DFT results

Calculations on interstitial oxygen (Oᵢ) in ilmenite-type LiNbO₃ (in the growth regime where the defect forms most readily) with r2SCAN with HSE06 band edges yield a formation energy in the -2 charge state with the Fermi level at the valence band maximum of 9.20 eV.
With r2SCAN+rVV10, we obtain for Sr₃Pd₂Sb₄ (space group C2/m) a bulk modulus B of 55 GPa.
With DFT (PBEsol), we obtain for Co₃Rh (space group Pm3̄m) a magnetization M of 1.38 μ_B/atom.
Calculations on Ca₃Cu₈Ag (space group R3m) with r2SCAN meta-GGA yield a bulk modulus B of 82 GPa.
With r2SCAN and HSE06, we obtain for La₁₅GdO₂₄ (space group C2) (remark: signs depend on the cell's orientation) a piezoelectric modulus e14 of -0.01 C/m², a piezoelectric modulus e16 of -0.02 C/m², a piezoelectric modulus e21 of -0.05 C/m², a piezoelectric modulus e22 of -0.06 C/m², a piezoelectric modulus e23 of -0.06 C/m² and a piezoelectric modulus e25 of 0.00 C/m².
Calculations on RbCdNiCl₆ (space group C2) with r2SCAN+U+rVV10 yield an E_hull of 120 meV atom⁻¹ and a calculated density of 3.05 g/cm^3.
With r2SCAN meta-GGA, we obtain for Pt₂MnAl (space group P4/mmm) a magnitude of CQ(Al) of 2.76 MHz and a highest nuclear quadrupole resonance frequency of aluminum of 0.828 MHz.
Calculations on NiV₂O₆ (space group P3̄1m) with r2SCAN+U yield a maximum spin moment within an atomic sphere of 1.69 μB.
Calculations on a (111) slab of Mg₃Ni₂ (space group P4₂/mnm) (NM calculation) with r2SCAN meta-GGA yield a surface energy γ of 1.23 J/m2.
With r2SCAN+U+rVV10, we obtain for Rb₂AgCuBr₄Cl₂ (space group I4/mmm) an Ag 4d contribution to N(EF) in states per eV per Ag atom of 0.23, a Cu 3d contribution to N(EF) in states per eV per Cu atom of 0.28, a Br 4p contribution to N(EF) in states per eV per Br atom of 0.20 and a Cl 3p contribution to N(EF) in states per eV per Cl atom of 0.17.
With r2SCAN+rVV10, we obtain for Rb₂PtCl₆ (space group Fm3̄m) (remark: without LO-TO splitting) a highest phonon wavenumber at q = 0 (without LO–TO splitting) of 343 cm⁻¹.
Calculations on BaYAgS₃ (space group P2₁/m) with r2SCAN+rVV10 yield a per-atom electron population of the occupied Ag(4d) states of 9.8, a mean energy of the filled silver 4d states measured from the valence band edge of -3.86 eV, a per-atom electron population of the occupied Ba(5p) states of 6.0, a mean energy of the filled barium 5p states measured from the valence band edge of -12.63 eV, a per-atom electron population of the occupied Y(4d) states of 1.8 and a per-atom electron population of the occupied S(3p) states of 5.0.
Calculations on BiInO₃ (space group R3c) with r2SCAN meta-GGA yield an electron effective mass mn* (density of states) of 2.5 m_0, a NC (300 K) of 9.9e+19 cm⁻³, a ΔE to next CB of 0.77 eV, a hole effective mass mh* of 2.8 m_0, a hole DOS mass mdh of 13 m_0 and a valence band effective density of states Nv at 300 K of 1.1e+21 cm⁻³.
Calculations on YZn₂Al (space group Cmcm) with r2SCAN meta-GGA yield an average QTAIM atomic volume of Y of 17.1 Å3, an average QTAIM atomic volume of Zn of 22.6 Å3 and an average QTAIM atomic volume of Al of 14.9 Å3.
With HISS+SOC, we obtain for a (001)-oriented film of TiPt₄ (ca. 14 Å thick, in the ordered crystal's own setting, outermost Pt sites occupied by Au) a DOS within ~0.2 eV of EF of 0.554 states/eV per atom.
With r2SCAN meta-GGA, we obtain for a (021) slab of AgZnInTe₃ (space group C222) a surface energy γ of 0.32 J/m2.
Calculations on Li2InIO6 (space group R3) with r2SCAN meta-GGA yield an electron eff. mass (ab plane) of 0.56 m_0 and a c-axis electron effective mass of 0.42 m_0.
Calculations on Sr6AsP2N (space group P21/c) with r2SCAN+rVV10 yield an E_hull of 73 meV atom⁻¹, a cohesive energy of 3.79 eV per atom and a calculated density of 3.81 g/cm^3.
Calculations on MgV₄O₁₀ (space group P1̄) with GW (G₀W₀@r2SCAN) yield a computed E_gap of 1.57 eV.
With r2SCAN meta-GGA, we obtain for CaHf₂Ir₃ (space group P4/mmm) an absorptive part of the interband relative permittivity at 0.5 eV of 51, an absorptive part of the interband relative permittivity at 0.75 eV of 41, an absorptive part of the interband relative permittivity at 1 eV of 33, an absorptive part of the interband relative permittivity at 1.25 eV of 28, an absorptive part of the interband relative permittivity at 1.5 eV of 24 and an absorptive part of the interband relative permittivity at 2 eV of 13.
With r2SCAN meta-GGA, we obtain for rock-salt PaAs a magnetization M of 0.00 μ_B/atom.
Calculations on RuSiP3O11 (space group R-3c) with HSE06 hybrid DFT yield a computed E_gap of 2.49 eV.
Calculations on a (213̄1) slab of RaGe₄O₉ (space group P321) with r2SCAN meta-GGA (remark: perhaps lowered by a distortion) yield a surface energy γ of 1.18 J/m2.
Calculations on Sc₃Cu₄Ge₄ (space group Immm) with r2SCAN meta-GGA yield an ωp of 3.1 eV, a vF,rms of 0.56 ×10⁶ m/s, a total DOS at the Fermi level (both spins) of 0.19 per eV per atom, an EPC constant λ of 0.17, a transport electron-phonon coupling constant of 0.18 and a phonon energy at 50% of the integrated transport EPC strength λtr of 20 meV.
Calculations on ZrTaCr (space group Imma) with r2SCAN meta-GGA yield a maximum spin moment within an atomic sphere of 2.41 μB, a splitting between spin-up and spin-down bands averaged over the top 1 eV of filled states of 0.159 eV, an average spin splitting in the lowest 1 eV of unoccupied states of 0.14 eV, a largest transport spin polarization of 27 % and a stabilization energy of the best altermagnetic state over the best competing magnetic state of 20 meV per magnetic atom.
Calculations on Hg₃SeS₂ (space group Cc) with r2SCAN+rVV10 yield an axial strain εa (%) at a volume strain of 1% of 0.33, a Δb/b (%) per 1% ΔV/V of 0.33 and a percent expansion of the c axis for 1% volume expansion of 0.33.
With r2SCAN meta-GGA, we obtain for Y₃Rh₂AgIn₃ (space group P6̄2m) a dNN(Ag–In) of 2.81 Å, a dNN(Rh–In) of 2.84 Å and a dNN(Y–Rh) of 3.01 Å.
With r2SCAN+rVV10, we obtain for the 189Os Mössbauer resonance in Tl₃OsBr₂Cl₆ (space group C2/m) an isomer shift δ at the Os site referred to the iridium-189 source of 0.39 mm/s.
With r2SCAN meta-GGA, we obtain for La₂Tc₂O₉ (space group P1̄) a splitting between the top valence band and the next same-spin band of 0.00 eV.
With r2SCAN meta-GGA, we obtain for alpha-Ba₂ZrF₈ a valence-band separation Ev1 − Ev2 of 0.00 eV.
With r2SCAN+rVV10, we obtain for Rb₃Tl₄InI₈ (space group R3̄m) a formation energy per atom of -1.04 eV per atom.
With DFT (PBEsol), we obtain for a neutral lanthanum monovacancy (V_La) in La₂Pd₃Zn₆ (space group P31m) (33-atom host supercell) a DOS within ~0.4 eV of EF of 0.476 states/eV per atom.